r²SCAN predicts that IrCo5 (#164) has a density of 11.54 g/cm³, an E_coh of 5.06 eV per atom and a density of states at the Fermi energy of 0.72 per eV per atom. HSE gives NbZr3N3 (#63) a theoretical band gap of 0.00 eV. Boltzmann equation in r2SCAN, with Mg's mass set to 63.5 predicts that wurtzite magnesium selenide (#186) (temperature: 300, mass of: Mg, mass: 63.5) has a share of κ_lat due to interband phonon tunnelling at 300 K (r2SCAN, Boltzmann equation, mass substitution on one element) of 0.30 %, a r2SCAN BTE 4ph share of heat-carrying phonon scattering at T = 300 K with mass substitution on one element of 16.1 %, a mean free path Λ_50 at which the normalized cumulative κ_lat reaches 0.5 (r²SCAN BTE, one element's mass modified, T = 300 K) of 76.4 nm, a κ_ph,a (300 K, r2SCAN BTE, modified mass for one atomic species) of 17.08 W/(m·K), a b-axis lattice thermal conductivity at 300 K (BTE, r2SCAN) with the atomic mass of one element changed of 17.08 W/(m·K) and a lattice thermal conductivity along the c axis at 300 K (BTE, r2SCAN, one element's mass modified) of 17.66 W/(m·K). r2SCAN with HSE06 band edges predicts that a terbium substitutional on holmium (Tb_Ho) in CsK2HoP2O8 (#164) (in the growth regime where the defect forms most readily) has a defect formation energy at mid-gap of -0.07 eV. r²SCAN predicts that Au2AgLa8 (#12) has an elastic stiffness C11 of 63.1 GPa, an elastic stiffness C12 of 20.8 GPa, an elastic stiffness C13 of 26.9 GPa, an elastic stiffness C22 of 55.9 GPa, an elastic stiffness C23 of 31.9 GPa and an elastic stiffness C33 of 48.8 GPa. r2SCAN+U+rVV10 predicts that VRb3Br7 (#8) has a magnetic polarization J of 0.030 T. r²SCAN predicts that Zn3Cu7La2 (#10) has a La-site V_zz of 7.58 ×10²¹ V/m², a La-site field-gradient asymmetry parameter of 0.15, a La NQCC (absolute value) of 37.8 MHz and a highest La NQR frequency of 8.08 MHz. r2SCAN+rVV10 gives Zr2MgRb2Se6 (#12) a DOS effective mass m_d* of the conduction band of 2.6 m_e, an effective density of states in the conduction band at 300 K of 1.1e+20 per cm³, an energy separation between the two lowest conduction bands of 0.14 eV, a m_h* of 0.65 m_e, an effective hole mass for density of states calculations of 1.7 m_e and an effective DOS N_v (T = 300 K) of 5.5e+19 per cm³. r2SCAN+rVV10 predicts that LaC (#12) has a width of the energy range where the principal components of Re ε differ in sign of 0.00 eV and a mean ε2 over 800–2500 nm (interband only, no Drude term) of 23. r2SCAN+rVV10 predicts that Li2BaHfCl8 (C2/m) has a formation energy per atom of -2.30 eV per atom. HSE predicts that NbTlBa2O6 (#87) has a theoretical minimum direct band gap of 3.873 eV. r²SCAN gives Co5Nb3 (#65) a formation energy per atom of -0.03 eV per atom. r2SCAN+rVV10 predicts that BiPCl (#12) has a closest P–P contact distance of 2.15 angstrom, a NN Bi–P separation of 2.75 angstrom and a NN Bi–Cl separation of 2.93 angstrom. r²SCAN gives Hf4CuInN2 (P-6m2) a 5d-projected local density of states at the Fermi level per eV per hafnium atom of 0.57, a 3d-projected local density of states at the Fermi level per eV per copper atom of 0.12, a 5s-projected local density of states at the Fermi level per eV per indium atom of 0.016, a 5p-projected local density of states at the Fermi level per eV per indium atom of 0.11 and a 2p-projected local density of states at the Fermi level per eV per nitrogen atom of 0.084. r2SCAN+rVV10 gives La3SnO (Imm2) an inverse volume compressibility of 54.6 GPa. r²SCAN predicts that WTa2B2 (#127) has a Ta-site V_zz of -11.7 ×10²¹ V/m², a Ta-site field-gradient asymmetry parameter of 0.27, a Ta NQCC (absolute value) of 895 MHz, a highest Ta NQR frequency of 190 MHz, a W-site V_zz of 2.09 ×10²¹ V/m² and a W-site field-gradient asymmetry parameter of 0.00. r²SCAN gives Cu2YLaGe2 (#164) a real part of the dielectric constant at a wavelength of 633 nm of -2.6 and an imaginary part of the dielectric function at 633 nm of 16. PBEsol+U gives Ru2Ba5O10 (#194) (remark: has imaginary modes) a high-frequency dielectric constant of 5.85, a refractive index (RI) of 2.42, a Δn of 0.264, a normal-incidence reflectance below the band gap of 0.172, an electronic polarizability of 39.6 Å³ per formula unit and a largest ω_LO among the polar modes of 723 cm⁻¹. r²SCAN predicts that NbP2S8 (P-4n2) (at 600 K) has a κ_lat of 0.94 W/(m·K), a κ_L (isotopically pure) of 0.95 W/(m·K), a lattice thermal conductivity at a grain size of 100 nm of 0.80 W/(m·K), a phonon thermal diffusivity of 0.61 mm²/s, a constant-volume heat capacity of 1.55 MJ/(m³ K) and a heat-capacity-weighted anharmonic phonon linewidth as a percentage of frequency of 3.0. r²SCAN predicts that GaAuPt3Ba (#187) has a reflectivity at 450 nm of 51 %, a reflectivity at 550 nm of 56 %, a reflectivity at 633 nm of 58 % and a reflectivity at 650 nm of 59 %. r²SCAN gives Cr23C6 (#225) a one-dimensional rms displacement of Cr atoms at 0 K of 0.038 angstrom and a one-dimensional rms displacement of C atoms at 0 K of 0.055 angstrom. HSE06 + spin-orbit coupling gives free carriers (electrons) in Sc2Ba3O5Se (#123) a (PF/τ)_max (300 K) of 4.2 ×10¹⁰ W/(m K² s), a (PF/τ)_max (600 K) of 14 ×10¹⁰ W/(m K² s) and a (PF/τ)_max (900 K) of 26 ×10¹⁰ W/(m K² s). GAM gives Ca3AsF3 (#11) a theoretical band gap of 0.65 eV. r2SCAN+rVV10 with HSE06 band edges gives I vacancy in Rb3Tl2I5 (C2/m) (site 2c at 0 0 0.5) an emission FWHM at 300 K for hole capture in charge state 0 of 0.42 eV.